Computed values

Calculations on HgK<sub>4</sub>As<sub>2</sub> [No. 166] with DFT (PBE) yield a conventional cell volume (hexagonal axes, Z = 3) of 824.9 Å³.
With DFT-LDA, we obtain for Nb<sub>4</sub>TaZrN<sub>6</sub> [No. 187] a unit cell volume of 127.4 Å³ and a number of atoms in the cell of 12.
Calculations on B8 MgTe with r2SCAN+rVV10 yield a volume of the conventional unit cell of 109.2 Å³ and a number of formula units Z of 2.
With r2SCAN meta-GGA, we obtain for RhTc [No. 51] a volume of the unit cell of 55.28 Å³, a number of atoms in the cell of 4 and a volume per atom of 13.82 Å³.
With MACE-MPA-0+D3(BJ) (machine-learned potential), we obtain for NaC [Immm] a volume of the conventional unit cell of 137.6 Å³, a number of atoms in the cell of 8 and a volume per atom of 17.20 Å³.
Calculations on C19H18O [C2] with r2SCAN+rVV10 yield a unit cell volume of 667.3 Å³ and a number of formula units Z of 2.
With EAM (force field), we obtain for WMo2Co [R-3m] (remark: doubtful: it relaxed to a cell whose proportions differ from the given one's by over 8%) a volume of the unit cell (hexagonal axes, 12 atoms) of 190.2 Å³.
Calculations on LiAg<sub>4</sub>Sc<sub>5</sub> [No. 123] with r2SCAN meta-GGA yield a cell volume V (10 atoms) of 201.5 Å³.
With DFT (PBE), we obtain for Zn<sub>2</sub>Cu<sub>2</sub>Ca<sub>3</sub>P<sub>4</sub> [No. 164] a unit-cell volume of 208.3 Å³ and a number of formula units Z of 1.
With HSE06 hybrid DFT, we obtain for YFeB<sub>2</sub>O<sub>6</sub> [No. 148] a cell volume (hexagonal axes) of 310.5 Å³, a number of atoms in the cell of 30 and a volume per atom of 10.35 Å³.
With PET-OMat-S (machine-learned potential), we obtain for NiIrGe<sub>2</sub> [No. 31] a cell volume V of 120.4 Å³, a number of atoms in the cell of 8 and a volume per atom of 15.04 Å³.
Calculations on V<sub>2</sub>MnNiO<sub>7</sub> [No. 5] with DFT (PBEsol) yield a cell volume of 256.7 Å³, a number of formula units Z of 2 and a volume per atom of 11.67 Å³.
Calculations on CsCl-type AgLi with PET-OMat-S (machine-learned potential) yield a cell volume V (Z = 1) of 32.20 Å³.
Calculations on Mn<sub>3</sub>S<sub>16</sub> [No. 1] with DFT (PBE) yield a cell volume V (Z = 1) of 525.9 Å³ and a volume per atom of 27.68 Å³.
With DFT (PBEsol), we obtain for V3Co6Zn2Ga [Immm] a unit-cell volume (Z = 2) of 271.6 Å³.
Calculations on Ni<sub>3</sub>Pt<sub>4</sub>CoSi<sub>8</sub> [No. 6] with PET-OMat-S (machine-learned potential) yield a conventional cell volume of 218.8 Å³ and a number of atoms in the cell of 16.